First-principles data

Formula, Symmetry, Method, Remark, Net magnetic moment per formula unit [μB]
monoclinic LaBa₃O₄, C2/m, r²SCAN, -, 0.00
tetragonal Mo₂Ta, I4/mmm, r²SCAN, -, 0.00
TaNb2O6, P-421m, r²SCAN, the magnetic order is undecided, 0.00
trigonal V₃B₂O₆, P3̄1c, HSE06, -, 0.00